r2SCAN+rVV10 predicts that C₁₄H₁₈ClN₃O₄ (P1̄) has a field gradient Vzz (Cl) of 1.90 ×10²¹ V/m², a field gradient's asymmetry (Cl) of 0.63, a quadrupole coupling size (Cl) of 3.76 MHz and a highest NQR line (Cl) of 2.00 MHz. r²SCAN predicts that YFe₂SiC (Cmcm) has a field gradient Vzz (C) of -2.30 ×10²¹ V/m² and a field gradient's asymmetry (C) of 0.33.